Simulation summary

LaGaGeO₅ [Pbam, orthorhombic]; DFT-r2SCAN; cell volume: 382.1 Å³; number of atoms in the cell: 32
LaCuGa [C2/m]; SevenNet-l3i5 (machine-learned potential); unit cell volume (12 atoms): 261.5 Å³; volume per atom: 21.79 Å³
BeCdSn₂As₄ [I-4, tetragonal]; r2SCAN+rVV10+SOC; unit cell volume: 396.9 Å³; number of atoms in the cell: 16
CsAg3O2 [P-3m1]; r2SCAN+rVV10; unit cell volume (Z = 1): 139.9 Å³
TiV₃C₄ [Pmm2, orthorhombic]; DFT-HSE06; cell volume: 92.01 Å³; number of formula units Z: 1
IrTe₂ [C2/m, monoclinic]; DFT-PBEsol; volume of the conventional unit cell (18 atoms): 421.1 Å³; volume per atom: 23.39 Å³
InGa₃Te₄I₄ [P1, triclinic]; HSE06+D3(BJ); unit-cell volume (12 atoms): 408.3 Å³
Li₃PmHo₂Te₆ [C2/m, monoclinic]; r2SCAN+rVV10; cell volume V: 685.9 Å³; number of formula units Z: 2
Zr2AlO [P63/mmc]; PBEsol+U; unit cell volume (Z = 2): 125.9 Å³; volume per atom: 15.74 Å³
NiFeSb2O8 [Cmmm]; DFT-r2SCAN; unit-cell volume (24 atoms): 255.0 Å³; volume per atom: 10.63 Å³
CoFe [P-3m1, trigonal]; EAM (force field); cell volume (Z = 2): 45.37 Å³
Lu₄O₄TeSe [P-3m1, trigonal]; rev-vdW-DF2; conventional cell volume: 170.5 Å³; number of formula units Z: 1